Simulation summary

When orthorhombic CsZnUTe3 [Cmcm, No. 63] is calculated with r²SCAN+rVV10, the average partial charge on cesium by Bader partitioning is 0.78 e, the average partial charge on zinc by Bader partitioning is 0.52 e, the average partial charge on uranium by Bader partitioning is 1.70 e and the average partial charge on tellurium by Bader partitioning is -1.00 e.